First-principles data

With r²SCAN+rVV10, we obtain for Y4SiBiSe2 (space group P2/m) a reflectivity for light of wavelength 450 nm of 34 %, a reflectivity for light of wavelength 550 nm of 35 %, a reflectivity for light of wavelength 633 nm of 37 % and a reflectivity for light of wavelength 650 nm of 37 %.

With r²SCAN, we obtain for Sr2Ir3Ge (space group R-3m) a reflectivity for light of wavelength 450 nm of 60 %, a reflectivity for light of wavelength 550 nm of 65 %, a reflectivity for light of wavelength 633 nm of 68 % and a reflectivity for light of wavelength 650 nm of 67 %.

With r²SCAN, we obtain for Ag2ZnAl3 (space group P63/mmc) a reflectivity for light of wavelength 450 nm of 79 %, a reflectivity for light of wavelength 550 nm of 80 %, a reflectivity for light of wavelength 633 nm of 80 % and a reflectivity for light of wavelength 650 nm of 80 %.

With r²SCAN, we obtain for Y2Zn15Al2 (space group R-3m) a reflectivity for light of wavelength 450 nm of 70 %, a reflectivity for light of wavelength 550 nm of 64 %, a reflectivity for light of wavelength 633 nm of 64 % and a reflectivity for light of wavelength 650 nm of 64 %.

With r²SCAN, we obtain for Ca3Zn8Ga (space group R3m) a reflectivity for light of wavelength 450 nm of 79 %, a reflectivity for light of wavelength 550 nm of 79 %, a reflectivity for light of wavelength 633 nm of 79 % and a reflectivity for light of wavelength 650 nm of 79 %.

With r²SCAN, we obtain for TaNiPdPt (space group I-4m2) a reflectivity for light of wavelength 450 nm of 57 %, a reflectivity for light of wavelength 550 nm of 56 %, a reflectivity for light of wavelength 633 nm of 53 % and a reflectivity for light of wavelength 650 nm of 52 %.

Calculations on SrCaSi4 (space group P-3m1) with r²SCAN yield a reflectivity for light of wavelength 450 nm of 38 %, a reflectivity for light of wavelength 550 nm of 44 %, a reflectivity for light of wavelength 633 nm of 43 % and a reflectivity for light of wavelength 650 nm of 42 %.

With r²SCAN, we obtain for Ti3GeC (space group Pnma) a reflectivity for light of wavelength 450 nm of 45 %, a reflectivity for light of wavelength 550 nm of 46 %, a reflectivity for light of wavelength 633 nm of 48 % and a reflectivity for light of wavelength 650 nm of 47 %.

Calculations on Sr2NiIn2Sn4 (space group I4/mmm) with r²SCAN yield a reflectivity for light of wavelength 450 nm of 65 %, a reflectivity for light of wavelength 550 nm of 69 %, a reflectivity for light of wavelength 633 nm of 71 % and a reflectivity for light of wavelength 650 nm of 71 %.

With r²SCAN+rVV10, we obtain for BaCuP (space group Cmcm) a reflectivity for light of wavelength 450 nm of 28 %, a reflectivity for light of wavelength 550 nm of 27 %, a reflectivity for light of wavelength 633 nm of 33 % and a reflectivity for light of wavelength 650 nm of 35 %.

Calculations on ScTi3 (space group Pmmn) with r²SCAN yield a reflectivity for light of wavelength 450 nm of 57 %, a reflectivity for light of wavelength 550 nm of 57 %, a reflectivity for light of wavelength 633 nm of 59 % and a reflectivity for light of wavelength 650 nm of 59 %.

With r²SCAN, we obtain for Ba2Pd3Au (space group R-3m) a reflectivity for light of wavelength 450 nm of 48 %, a reflectivity for light of wavelength 550 nm of 46 %, a reflectivity for light of wavelength 633 nm of 48 % and a reflectivity for light of wavelength 650 nm of 48 %.

Calculations on Sr2CaLaO4 (space group P2/m) with r²SCAN yield a reflectivity for light of wavelength 450 nm of 4 %, a reflectivity for light of wavelength 550 nm of 2 %, a reflectivity for light of wavelength 633 nm of 14 % and a reflectivity for light of wavelength 650 nm of 24 %.

With r²SCAN, we obtain for Hf3ZrZnGa11 (space group P4mm) a reflectivity for light of wavelength 450 nm of 61 %, a reflectivity for light of wavelength 550 nm of 61 %, a reflectivity for light of wavelength 633 nm of 59 % and a reflectivity for light of wavelength 650 nm of 59 %.

Calculations on ScHf3Al8 (space group P3m1) with r²SCAN yield a reflectivity for light of wavelength 450 nm of 56 %, a reflectivity for light of wavelength 550 nm of 58 %, a reflectivity for light of wavelength 633 nm of 56 % and a reflectivity for light of wavelength 650 nm of 56 %.

Calculations on Pd2PtAu9 (space group P4/mmm) with r²SCAN yield a reflectivity for light of wavelength 450 nm of 54 %, a reflectivity for light of wavelength 550 nm of 51 %, a reflectivity for light of wavelength 633 nm of 60 % and a reflectivity for light of wavelength 650 nm of 61 %.